Computed values

## Sc3ZrO [No. 221], neutral native Sc interstitial, supercell of 35 atoms
r2SCAN meta-GGA results
largest displacement of a host atom: 1.164 Å